optB88-vdW gives zincblende BP in F-43m, no. 216 a cell volume V (Z = 4) of 94.40 Å³ and a volume per atom of 11.80 Å³.